Simulation summary

According to DFT (r2SCAN), CuLaO₃ (space group P4/mbm) has a net magnetic moment μ of 0.00 μ_B/atom.

According to DFT (r2SCAN), ZnHf₂N (space group Cmcm) has a net magnetic moment μ of 0.00 μ_B/atom.

According to DD-r²SCANH, MnRaTeO₆ (space group P312) (at p = 2 GPa) has a net magnetic moment μ of 0.33 μ_B/atom.

According to DFT (r2SCAN), V₂CuSe₄ (space group Pm) has a net magnetic moment μ of 0.44 μ_B/atom.

At the DFT (r2SCAN) level, PtNi₄Se₈ (space group C2/m) shows a net magnetic moment μ of 0.00 μ_B/atom.

According to r²SCAN+U+rVV10, CoHF₃ (space group P2₁/c) has a net magnetic moment μ of 0.00 μ_B/atom.

According to r²SCAN+rVV10, NbAsO₃ (space group P1̄) has a net magnetic moment μ of 0.00 μ_B/atom.

According to DFT (r2SCAN), Pd₃Ru₃V₂ (space group Pmmm) has a net magnetic moment μ of 0.00 μ_B/atom.

According to hybrid DFT (HSE06), Ag₃PS₄ (space group Pmn2₁) has a net magnetic moment μ of 0.00 μ_B/atom.

At the DFT (r2SCAN) level, Ca₂AgP₂O₈ (space group P1̄) shows a net magnetic moment μ of 0.00 μ_B/atom.

According to DFT (r2SCAN), SnNiRe (space group P4̄3m) (at p = 10 GPa) has a net magnetic moment μ of 0.17 μ_B/atom.

According to DFT (r2SCAN), RuOsNa₂F₁₂ (space group C2) has a net magnetic moment μ of 0.38 μ_B/atom.